Within DFT (r2SCAN), LaNi4In (F-43m) is found to have a unit cell volume of 363.8 Å³, a number of formula units Z of 4 and a volume per atom of 15.16 Å³.

Within MACE-MPA-0 (machine-learned potential), Sr2Al3Zn (R-3m) is found to have a volume of the unit cell (hexagonal axes, Z = 3) of 417.8 Å³ and a volume per atom of 23.21 Å³.

Within DFT (r2SCAN), TaRuB (Pmma) is found to have a unit cell volume of 217.6 Å³ and a number of atoms in the cell of 18.

ordered CuGa0.4Al0.6O2 (C2/m) was studied in DFT (r2SCAN), where its unit cell volume equals 412.0 Å³ and its number of atoms in the cell equals 40.